Calculated properties

vdW-DF3-opt1 gives SrPdCuZn intermetallic (No. 160) a conventional cell volume (hexagonal axes) of 247.7 Å³ and a number of formula units Z of 3.
r²SCAN+U gives the iron vanadium molybdenum oxide FeVMoO7 (No. 2) a unit cell volume of 462.4 Å³ and a number of atoms in the cell of 20.
r2SCAN predicts that the gallium tantalum oxide GaTaO4 (No. 12) has a unit cell volume of 298.3 Å³ and a number of atoms in the cell of 24.
HSE06 gives the lead mercury sulfide PbHg3S4 (No. 121) a unit cell volume (Z = 2) of 450.3 Å³.
Tersoff (force field) gives GeSi2 (P-3m1) a cell volume of 250.3 Å³, a number of formula units Z of 4 and a volume per atom of 20.85 Å³.
revPBE gives YAlN2 (R-3m) a conventional cell volume (hexagonal axes, Z = 3) of 140.7 Å³ and a volume per atom of 11.73 Å³.
r2SCAN predicts that Pd6Cu2Au intermetallic (No. 136) has a cell volume of 261.4 Å³, a number of atoms in the cell of 18 and a volume per atom of 14.52 Å³.
PET-OMat-S (machine-learned potential) gives SiC (No. 12) a unit-cell volume (16 atoms) of 175.0 Å³.
MACE-MPA-0 (machine-learned potential) predicts that TaNbNi intermetallic (No. 129) has a unit-cell volume (Z = 2) of 94.29 Å³.
r²SCAN+D4 predicts that the gallium sulfide GaS (No. 166) has a cell volume (hexagonal axes, Z = 6) of 259.2 Å³.
r2SCAN predicts that Sm3Ru (Pnma) has a cell volume V (Z = 4) of 450.1 Å³.
PBEsol predicts that Ba2Sr2TiCoO8 (Amm2) has a volume of the conventional unit cell of 381.2 Å³, a number of formula units Z of 2 and a volume per atom of 13.61 Å³.
r²SCAN+U predicts that Co2SiO4 (Pnma) has a volume of the conventional unit cell (Z = 4) of 296.2 Å³.
r²SCAN+rVV10 predicts that V2MoTi intermetallic (No. 71) has a cell volume (8 atoms) of 115.9 Å³.
r²SCAN+rVV10 gives the barium manganese gold antimonide Ba2MnAu3Sb4 (No. 115) a cell volume of 263.5 Å³ and a number of atoms in the cell of 10.
MACE-MPA-0 (machine-learned potential) gives FeCoNi intermetallic (No. 123) a cell volume of 67.76 Å³ and a number of formula units Z of 2.
r2SCAN predicts that CaRhSbO6 (No. 163) has a cell volume (18 atoms) of 234.7 Å³.
r²SCAN+rVV10 predicts that the niobium arsenide NbAs (No. 109) has a conventional cell volume (Z = 4) of 139.6 Å³.
LDA predicts that Cr4GaSiC2 (No. 187) has a unit-cell volume (Z = 1) of 82.12 Å³.
r²SCAN+U predicts that Cu2ZnNiO5 (Cm) has a cell volume V (Z = 16) of 1420 Å³ and a volume per atom of 9.860 Å³.
MACE-MPA-0 (machine-learned potential) predicts that the bismuth indium oxide BiInO3 (No. 161) has a unit-cell volume (hexagonal axes, Z = 6) of 450.6 Å³.
r2SCAN gives the silver fluoride AgF3 (No. 167) a cell volume (hexagonal axes) of 369.1 Å³ and a number of atoms in the cell of 24.
AM05 gives corundum-type Ti2O3 (R-3c) a cell volume V (hexagonal axes) of 307.4 Å³ and a number of atoms in the cell of 30.
r2SCAN gives the lanthanum yttrium aluminum oxide LaY3Al4O12 (No. 155) a conventional cell volume (hexagonal axes, 60 atoms) of 619.2 Å³.
r²SCAN+U gives the protactinium neptunium oxide Pa2NpO6 (No. 164) a unit cell volume of 124.2 Å³ and a number of formula units Z of 1.
r²SCAN+D4 predicts that ScAlTe2Cl2 (No. 156) has a unit cell volume (6 atoms) of 181.3 Å³ and a volume per atom of 30.21 Å³.
PBE+U predicts that the barium chromium iron oxide Ba2CrFeO5 (No. 9) has a unit cell volume (Z = 4) of 565.6 Å³ and a volume per atom of 15.71 Å³.
r2SCAN gives the scandium nitride Sc2N (No. 166) a unit cell volume (hexagonal axes, 18 atoms) of 289.6 Å³.
PET-OMat-S (machine-learned potential) gives MgAl2Te4 (P-42m) a volume of the unit cell of 232.5 Å³ and a number of formula units Z of 1.
r2SCAN predicts that YFe2Ni intermetallic (No. 166) has a unit cell volume (hexagonal axes) of 553.7 Å³ and a number of formula units Z of 9.
r2SCAN gives the barium strontium oxide BaSr3O3 (No. 44) a volume of the conventional unit cell (Z = 4) of 777.9 Å³ and a volume per atom of 27.78 Å³.
r2SCAN gives the rubidium sodium barium hydride RbNa2BaH5 (No. 38) a cell volume V (18 atoms) of 323.5 Å³.